Calculated properties

Compound; Space group; System; Theory; Isomer shift against a source of ¹⁸⁹Ir (Os) [mm/s]
Os1 P1 Zr1; P-62m, No. 189; 189Os Mössbauer resonance; r2SCAN; 0.50
O3 Os1 Rb1; P63/mmc, No. 194; 189Os Mössbauer resonance; r2SCAN; -0.33